DFT results

Task: estimate the r2SCAN+rVV10 result for Cs2PbHgCl6 in P21/c.
Answer: net magnetic moment 0.00 μB per atom

Q: What does PBE give for Hf5Os2Ir4Sn3 in R3m?
A: The net magnetic moment is 0.00 μB per atom.